First-principles data

| crystal | space group | functional | result |
|---|---|---|---|
| ZrPtZn2 | F-43m, #216 | r2SCAN meta-GGA | volume of the unit cell 258.4 Å³; number of formula units Z 4; volume per atom 16.15 Å³ |
| PbCdS2 | P3m1 | PET-OMat-S (machine-learned potential) | volume of the unit cell 123.3 Å³; number of atoms in the cell 4 |
| ZrVZn | Pmma, #51 | r2SCAN meta-GGA | volume of the unit cell 601.9 Å³; number of atoms in the cell 36; volume per atom 16.72 Å³ |
| Ta2Rh5Ge | Pbam, #55 | r2SCAN meta-GGA | volume of the unit cell 233.9 Å³; number of formula units Z 2; volume per atom 14.62 Å³ |